Calculated properties

DFT-HSE06 predicts that Cu3Ba4NaS4F4 (P-42m, #111) has a volume of the unit cell of 319.4 Å³, a number of formula units Z of 1 and a volume per atom of 19.96 Å³.
rSCAN gives diniobium carbide (P-3m1, #164) a volume of the conventional unit cell (3 atoms) of 42.19 Å³.
DFT-PBE gives fresnoite (TiBa2Si2O8) a unit cell volume of 393.0 Å³, a number of formula units Z of 2 and a volume per atom of 15.12 Å³.
r²SCAN+U gives Ta10MnCu8F60 (I4/m, #87) a unit cell volume of 3858 Å³ and a number of atoms in the cell of 158.
DFT-r2SCAN gives C15 Ru2Pu (remark: doubtful) a unit cell volume (Z = 8) of 426.2 Å³.
DFT-HSE06 gives La6C2InSb (Fm-3m, #225) a conventional cell volume (Z = 4) of 1135 Å³ and a volume per atom of 28.37 Å³.
r²SCAN+rVV10 predicts that CdCa4Se5 (R-3m, #166) has a volume of the conventional unit cell (hexagonal axes, Z = 3) of 753.9 Å³.
DFT-PBE predicts that fluorite-type PtGa2 (Fm-3m) has a cell volume of 217.2 Å³ and a number of atoms in the cell of 12.